[r²SCAN+U+rVV10] Tl2AgMnCl5 (space group Cmc21): magnon bandwidth = 1.6 meV, spin-wave velocity along the fastest direction = 0.26 km/s, lowest spin-wave speed c_min = 0.16 km/s
[DFT-LDA] ordered Pd3Al0.5In0.5 (space group R-3m), superlattice period 2 + 2: mean density of states in a window of roughly ±0.4 eV centred on EF = 0.772 states/eV per atom